Simulation summary

[DFT (r2SCAN)] SrO (P3m1, no. 156): calculated energy band gap = 0.00 eV; vs observed: SrO (Fm-3m): band gap = 5.7 eV
[DD-RSH-CAM with spin-orbit coupling] LiAs3O4Cl2 (P1): calculated energy band gap = 4.84 eV
[hybrid DFT (HSE06)] dolomite-type SrSn(BO3)2: calculated energy band gap = 5.77 eV
[DFT (PBE)] Co2RuNi (Cmmm, no. 65): calculated energy band gap = 0.00 eV
[hybrid DFT (HSE06)] stibnite (Sb2S3): calculated energy band gap = 1.90 eV; vs observed: band gap = 1.7 eV (antimonite)
[hybrid DFT (HSE06)] MnCoB4 (Pmn2_1, no. 31): calculated energy band gap = 1.52 eV
[DFT (r2SCAN)] YbUO2N (Pnma, no. 62): calculated energy band gap = 0.00 eV
[vdW-DF-C09] WRe3Se3Te5 (P3m1, no. 156): calculated energy band gap = 0.00 eV
[GW (G₀W₀@LDA)] T2-MgAl2C2: calculated energy band gap = 2.44 eV
[hybrid DFT (HSE06)] LiAlGe2As4 (I-4, no. 82): calculated energy band gap = 1.32 eV
[DFT (LDA)] rock-salt InN (Fm-3m, no. 225) (remark: doubtful: the gap is so narrow that the bands may be crossed or inverted): calculated energy band gap = 0.08 eV; vs observed: InN (phase not stated): band gap = 0.7 eV (298 K, low doping, approximate)
[optB86b-vdW] TiGeTe (P4/nmm, no. 129): calculated energy band gap = 0.00 eV
[hybrid DFT (HSE06)] NbSI (F-43m, no. 216): calculated energy band gap = 1.10 eV
[GW (G₀W₀@r2SCAN)] K3HS2O8 (C2/c, no. 15): calculated energy band gap = 9.47 eV
[DFT (r2SCAN)] CsSbF6 (R-3, no. 148): calculated energy band gap = 6.39 eV
[r2SCAN+U] Rb2VCl4 (I4/mmm, no. 139): calculated energy band gap = 2.95 eV